First-principles data

cubic Hf4Rh5Sn4 [#215]
functional: r2SCAN
volume of the conventional unit cell (13 atoms): 253.9 Å³

tetragonal BrIrTe [#131]
functional: r²SCAN+rVV10
conventional cell volume (12 atoms): 319.4 Å³
volume per atom: 26.62 Å³

monoclinic BiGe2Mg2Sb3 [#5]
functional: PBEsol
unit cell volume: 508.5 Å³
number of formula units Z: 2
volume per atom: 31.78 Å³

orthorhombic Pt3Sc2Zr [#71]
functional: r2SCAN
unit cell volume (Z = 2): 225.2 Å³